Calculated properties

Within r2SCAN+rVV10, SbScTe₄Tl₂ (space group P2/m) is found to have a gap slope with pressure of -99.7 meV/GPa, a theoretical gap slope with log volume of 3.77 eV, a theoretical least direct gap slope with log volume of 3.79 eV and a hydrostatic bulk modulus of 37.8 GPa.
The (310) surface of CsPtHg3 (space group Pm-3m) was studied in DFT (r2SCAN), where its surface energy equals 0.49 J/m².